formula; space group; method; result
CaRuSi; P4/nmm; r2SCAN; "conventional cell volume 120.1 Å³; number of formula units Z 2"
rhombohedral Nb3W4; No. 166; PET-MAD-S 1.6 (machine-learned potential); "conventional cell volume (hexagonal axes) 353.0 Å³; number of atoms in the cell 21"
rhombohedral PdPt2Sb2; No. 166; PBEsol; "conventional cell volume (hexagonal axes) 292.8 Å³; number of formula units Z 3"
Ag5Al; P4/mmm; MS-B86bl; "conventional cell volume 101.0 Å³; number of formula units Z 1"
tetragonal ScZr4N4; No. 87; r2SCAN; "conventional cell volume 241.2 Å³; number of formula units Z 2; volume per atom 13.40 Å³"
rhombohedral Cd6ZnTe7; No. 160; Stillinger-Weber (force field); conventional cell volume (hexagonal axes, 42 atoms) 1389 Å³
In4AlGaPAs5; Cm; PBEsol+D3(BJ); "conventional cell volume (Z = 2) 609.0 Å³; volume per atom 25.37 Å³"
rhombohedral Sr3ScIrO6; No. 167; r2SCAN; conventional cell volume (hexagonal axes, 66 atoms) 902.9 Å³
orthorhombic NaInNpS4; No. 74; r2SCAN+rVV10; conventional cell volume (28 atoms) 705.9 Å³
tetragonal Ti2Pt; No. 139; PET-OMat-S (machine-learned potential); conventional cell volume (6 atoms) 96.26 Å³
rhombohedral Ba3Ce4O9; No. 146; PBEsol; conventional cell volume (hexagonal axes, 48 atoms) 869.8 Å³
monoclinic NaBa2Cu3S5; No. 12; optB88-vdW; "conventional cell volume 943.4 Å³; number of formula units Z 4"
cubic MgLiCuZn; No. 216; HISS; conventional cell volume (Z = 4) 248.3 Å³
rhombohedral AuGaS2; No. 166; LDA; "conventional cell volume (hexagonal axes) 233.5 Å³; number of formula units Z 3; volume per atom 19.46 Å³"
MnNi2Zn4; R-3m; GAM; conventional cell volume (hexagonal axes, 21 atoms) 287.7 Å³
zircon-type holmium orthovanadate; -; r2SCAN+rVV10; "conventional cell volume 312.0 Å³; number of formula units Z 4"